| Crystal | Symmetry | Functional | Result |
|---|---|---|---|
| BeF6 | No. 139 | r2SCAN | cell volume (Z = 2) 200.3 Å³; volume per atom 14.31 Å³ |
| RbW3O8 | No. 164 | r2SCAN | cell volume (Z = 1) 217.3 Å³ |
| Pt4AgTi4Cu | No. 25 | PBEsol | cell volume (Z = 1) 148.9 Å³ |
| WC-type NbN | - | WC | cell volume (Z = 1) 21.55 Å³; volume per atom 10.77 Å³ |
| SnI4 | No. 13 | PET-OMat-S+D3(BJ) (machine-learned potential) | cell volume (10 atoms) 392.6 Å³ |
| Zr4Ag | No. 139 | HSEsol | cell volume 213.7 Å³; number of atoms in the cell 10 |
| Ga3Al3B2P8 | No. 160 | GFN1-xTB (tight binding) | cell volume (hexagonal axes, 48 atoms) 931.8 Å³; volume per atom 19.41 Å³ |
| SnGe3O8 | No. 12 | PBE | cell volume 250.4 Å³; number of formula units Z 2 |
| Ag2B2SeS3 | No. 5 | r2SCAN | cell volume 268.6 Å³; number of atoms in the cell 16 |
| MgHgS2 | No. 115 | PBEsol | cell volume 95.64 Å³; number of formula units Z 1; volume per atom 23.91 Å³ |
| Bi2In2Sb2S9 | No. 12 | SCAN+rVV10 | cell volume (30 atoms) 731.8 Å³ |
| SnSi4C5 | I-4m2 | GFN1-xTB (tight binding) | cell volume (20 atoms) 233.2 Å³; volume per atom 11.66 Å³ |